Crystal; Symmetry; Theory; Result
LiMnFeO4; Imma, orthorhombic; r²SCAN+U shifted to the HSE06 gap; "calculated absorption threshold measured from the band-gap energy 1.31 eV; photon energy at which the direct absorption coefficient reaches 10 μm⁻¹ 3.72 eV; α_direct at λ = 589 nm 0.00 per μm; theoretical maximum power conversion efficiency of a 0.5 μm thick solar cell from direct absorption 0.6 %"
Bi4SnS7; P2_1/m, monoclinic; r²SCAN shifted to the HSE06 gap + spin-orbit coupling; "calculated absorption threshold measured from the band-gap energy 0.29 eV; photon energy at which the direct absorption coefficient reaches 10 μm⁻¹ 1.85 eV; α_direct at λ = 589 nm 20 per μm; theoretical maximum power conversion efficiency of a 0.5 μm thick solar cell from direct absorption 20.5 %"
Na2Ag2NpS4; C2/m, monoclinic; r²SCAN shifted to the HSE06 gap; "calculated absorption threshold measured from the band-gap energy 0.32 eV; photon energy at which the direct absorption coefficient reaches 10 μm⁻¹ 2.75 eV; α_direct at λ = 589 nm 0.00 per μm; theoretical maximum power conversion efficiency of a 0.5 μm thick solar cell from direct absorption 14.2 %"
Sr2Pb2CuFeO6; Pnc2, orthorhombic; r²SCAN+U shifted to the HSE06 gap; "calculated absorption threshold measured from the band-gap energy 0.43 eV; photon energy at which the direct absorption coefficient reaches 10 μm⁻¹ 3.25 eV; α_direct at λ = 589 nm 0.00 per μm; theoretical maximum power conversion efficiency of a 0.5 μm thick solar cell from direct absorption 6.2 %"
K2MoCl6; C2/m, monoclinic; r²SCAN+U+rVV10 shifted to the HSE06 gap; "calculated absorption threshold measured from the band-gap energy 0.22 eV; photon energy at which the direct absorption coefficient reaches 10 μm⁻¹ 2.52 eV; α_direct at λ = 589 nm 0.0054 per μm; theoretical maximum power conversion efficiency of a 0.5 μm thick solar cell from direct absorption 14.5 %"
BiAsS3; Pnma, orthorhombic; r²SCAN+rVV10 shifted to the HSE06 gap; "calculated absorption threshold measured from the band-gap energy 0.23 eV; photon energy at which the direct absorption coefficient reaches 10 μm⁻¹ 1.95 eV; α_direct at λ = 589 nm 12 per μm; theoretical maximum power conversion efficiency of a 0.5 μm thick solar cell from direct absorption 25.8 %"
HgGeS; P3m1; r²SCAN+rVV10 shifted to the HSE06 gap; "calculated absorption threshold measured from the band-gap energy 0.71 eV; photon energy at which the direct absorption coefficient reaches 10 μm⁻¹ 1.80 eV; α_direct at λ = 589 nm 39 per μm; theoretical maximum power conversion efficiency of a 0.5 μm thick solar cell from direct absorption 14.3 %"
Ag2RhV2Se6; P-1, triclinic; r²SCAN shifted to the HSE06 gap; "calculated absorption threshold measured from the band-gap energy 0.28 eV; photon energy at which the direct absorption coefficient reaches 10 μm⁻¹ 1.86 eV; α_direct at λ = 589 nm 13 per μm; theoretical maximum power conversion efficiency of a 0.5 μm thick solar cell from direct absorption 24.9 %"
Ba8AuSb5; I-4, tetragonal; r²SCAN+rVV10 shifted to the HSE06 gap; "calculated absorption threshold measured from the band-gap energy 0.12 eV; photon energy at which the direct absorption coefficient reaches 10 μm⁻¹ 1.52 eV; α_direct at λ = 589 nm 23 per μm; theoretical maximum power conversion efficiency of a 0.5 μm thick solar cell from direct absorption 29.0 %"
NaAgRuF6; P-31c, trigonal; r²SCAN shifted to the HSE06 gap; "calculated absorption threshold measured from the band-gap energy 0.11 eV; photon energy at which the direct absorption coefficient reaches 10 μm⁻¹ 2.32 eV; α_direct at λ = 589 nm 0.00 per μm; theoretical maximum power conversion efficiency of a 0.5 μm thick solar cell from direct absorption 11.4 %"
Na2MgSi; P6_3/mmc, hexagonal; r²SCAN shifted to the HSE06 gap; "calculated absorption threshold measured from the band-gap energy 0.36 eV; photon energy at which the direct absorption coefficient reaches 10 μm⁻¹ 1.47 eV; α_direct at λ = 589 nm 45 per μm; theoretical maximum power conversion efficiency of a 0.5 μm thick solar cell from direct absorption 7.4 %"
AuCr3O8; C2/m, monoclinic; r²SCAN+U shifted to the HSE06 gap; "calculated absorption threshold measured from the band-gap energy 0.06 eV; photon energy at which the direct absorption coefficient reaches 10 μm⁻¹ 2.44 eV; α_direct at λ = 589 nm 0.00 per μm; theoretical maximum power conversion efficiency of a 0.5 μm thick solar cell from direct absorption 16.2 %"
Ca3Mg2Cu2As4; P-3m1, trigonal; r²SCAN shifted to the HSE06 gap; "calculated absorption threshold measured from the band-gap energy 0.58 eV; photon energy at which the direct absorption coefficient reaches 10 μm⁻¹ 2.53 eV; α_direct at λ = 589 nm 7.2 per μm; theoretical maximum power conversion efficiency of a 0.5 μm thick solar cell from direct absorption 16.4 %"
Ba2CuCr2F14; C2/c, monoclinic; r²SCAN+U shifted to the HSE06 gap; "calculated absorption threshold measured from the band-gap energy 0.03 eV; photon energy at which the direct absorption coefficient reaches 10 μm⁻¹ 2.12 eV; α_direct at λ = 589 nm 0.00 per μm"
FrBiS2; R-3m, rhombohedral; r²SCAN+rVV10 shifted to the HSE06 gap; "calculated absorption threshold measured from the band-gap energy 0.73 eV; photon energy at which the direct absorption coefficient reaches 10 μm⁻¹ 2.92 eV; α_direct at λ = 589 nm 0.00 per μm; theoretical maximum power conversion efficiency of a 0.5 μm thick solar cell from direct absorption 9.2 %"
Na2BaNiH8; P-3m1, trigonal; r²SCAN shifted to the HSE06 gap; "calculated absorption threshold measured from the band-gap energy 1.04 eV; photon energy at which the direct absorption coefficient reaches 10 μm⁻¹ 4.77 eV; α_direct at λ = 589 nm 0.00 per μm; theoretical maximum power conversion efficiency of a 0.5 μm thick solar cell from direct absorption 4.3 %"
KTlPuBr6; P-31c; r²SCAN+rVV10 shifted to the HSE06 gap; "calculated absorption threshold measured from the band-gap energy 0.21 eV; photon energy at which the direct absorption coefficient reaches 10 μm⁻¹ 3.46 eV; α_direct at λ = 589 nm 8.7 per μm; theoretical maximum power conversion efficiency of a 0.5 μm thick solar cell from direct absorption 24.4 %"
La3AuSnSe7; P6_3, hexagonal; r²SCAN+rVV10 shifted to the HSE06 gap; "calculated absorption threshold measured from the band-gap energy 0.31 eV; photon energy at which the direct absorption coefficient reaches 10 μm⁻¹ 2.72 eV; α_direct at λ = 589 nm 0.00 per μm; theoretical maximum power conversion efficiency of a 0.5 μm thick solar cell from direct absorption 11.9 %"
LiBaNpN3; Cmcm, orthorhombic; r²SCAN shifted to the HSE06 gap; "calculated absorption threshold measured from the band-gap energy 0.31 eV; photon energy at which the direct absorption coefficient reaches 10 μm⁻¹ 3.11 eV; α_direct at λ = 589 nm 0.00 per μm; theoretical maximum power conversion efficiency of a 0.5 μm thick solar cell from direct absorption 7.9 %"
Mg6Ge2Si; Immm; r²SCAN shifted to the HSE06 gap; "calculated absorption threshold measured from the band-gap energy 1.56 eV; photon energy at which the direct absorption coefficient reaches 10 μm⁻¹ 2.44 eV; α_direct at λ = 589 nm 1.3 per μm; theoretical maximum power conversion efficiency of a 0.5 μm thick solar cell from direct absorption 3.3 %"
CaAgZn2F8; I-4m2, tetragonal; r²SCAN shifted to the HSE06 gap; "calculated absorption threshold measured from the band-gap energy 0.07 eV; photon energy at which the direct absorption coefficient reaches 10 μm⁻¹ 2.66 eV; α_direct at λ = 589 nm 0.00 per μm; theoretical maximum power conversion efficiency of a 0.5 μm thick solar cell from direct absorption 8.1 %"
Rb2PaMoO6; I4/mmm; r²SCAN shifted to the HSE06 gap; "calculated absorption threshold measured from the band-gap energy 0.36 eV; photon energy at which the direct absorption coefficient reaches 10 μm⁻¹ 2.66 eV; α_direct at λ = 589 nm 2.4 per μm; theoretical maximum power conversion efficiency of a 0.5 μm thick solar cell from direct absorption 15.5 %"
FeSbO2F2; C2/c, monoclinic; r²SCAN+U shifted to the HSE06 gap; "calculated absorption threshold measured from the band-gap energy 0.05 eV; photon energy at which the direct absorption coefficient reaches 10 μm⁻¹ 2.66 eV; α_direct at λ = 589 nm 0.00 per μm; theoretical maximum power conversion efficiency of a 0.5 μm thick solar cell from direct absorption 14.5 %"
Rb2TcOCl5; I4mm, tetragonal; r²SCAN+rVV10 shifted to the HSE06 gap; "calculated absorption threshold measured from the band-gap energy 0.30 eV; photon energy at which the direct absorption coefficient reaches 10 μm⁻¹ 3.53 eV; α_direct at λ = 589 nm 0.00 per μm; theoretical maximum power conversion efficiency of a 0.5 μm thick solar cell from direct absorption 5.8 %"
ClO2; Pbca, orthorhombic; r²SCAN+rVV10 shifted to the HSE06 gap; "calculated absorption threshold measured from the band-gap energy 0.04 eV; photon energy at which the direct absorption coefficient reaches 10 μm⁻¹ 1.64 eV; α_direct at λ = 589 nm 68 per μm; theoretical maximum power conversion efficiency of a 0.5 μm thick solar cell from direct absorption 28.6 %"
ordered Ba0.8Ca0.2Te; R-3m, rhombohedral; r²SCAN+rVV10 shifted to the HSE06 gap; "calculated absorption threshold measured from the band-gap energy 0.55 eV; photon energy at which the direct absorption coefficient reaches 10 μm⁻¹ 2.89 eV; α_direct at λ = 589 nm 0.00 per μm; theoretical maximum power conversion efficiency of a 0.5 μm thick solar cell from direct absorption 6.0 %"
LiInZrS4; Imma, orthorhombic; r²SCAN shifted to the HSE06 gap; "calculated absorption threshold measured from the band-gap energy 0.15 eV; photon energy at which the direct absorption coefficient reaches 10 μm⁻¹ 2.57 eV; α_direct at λ = 589 nm 0.00 per μm; theoretical maximum power conversion efficiency of a 0.5 μm thick solar cell from direct absorption 17.0 %"
RbUOSe2; P21/m; r²SCAN+rVV10 shifted to the HSE06 gap; "calculated absorption threshold measured from the band-gap energy 0.11 eV; photon energy at which the direct absorption coefficient reaches 10 μm⁻¹ 3.66 eV; α_direct at λ = 589 nm 0.00 per μm; theoretical maximum power conversion efficiency of a 0.5 μm thick solar cell from direct absorption 3.6 %"
Pb4EuSb3O13; Cm, monoclinic; r²SCAN shifted to the HSE06 gap; "calculated absorption threshold measured from the band-gap energy 0.42 eV; photon energy at which the direct absorption coefficient reaches 10 μm⁻¹ 5.02 eV; α_direct at λ = 589 nm 0.00 per μm; theoretical maximum power conversion efficiency of a 0.5 μm thick solar cell from direct absorption 3.2 %"
Li5OsO5; C2/m, monoclinic; r²SCAN shifted to the HSE06 gap; "calculated absorption threshold measured from the band-gap energy 0.02 eV; photon energy at which the direct absorption coefficient reaches 10 μm⁻¹ 2.84 eV; α_direct at λ = 589 nm 0.00 per μm; theoretical maximum power conversion efficiency of a 0.5 μm thick solar cell from direct absorption 7.9 %"
PbIn2Cl4; Pbam, orthorhombic; r²SCAN shifted to the HSE06 gap + spin-orbit coupling; "calculated absorption threshold measured from the band-gap energy 0.23 eV; photon energy at which the direct absorption coefficient reaches 10 μm⁻¹ 3.56 eV; α_direct at λ = 589 nm 0.00 per μm; theoretical maximum power conversion efficiency of a 0.5 μm thick solar cell from direct absorption 6.7 %"
KSrNbSe4; P21/m; r²SCAN+rVV10 shifted to the HSE06 gap; "calculated absorption threshold measured from the band-gap energy 0.34 eV; photon energy at which the direct absorption coefficient reaches 10 μm⁻¹ 2.82 eV; α_direct at λ = 589 nm 0.00 per μm; theoretical maximum power conversion efficiency of a 0.5 μm thick solar cell from direct absorption 8.3 %"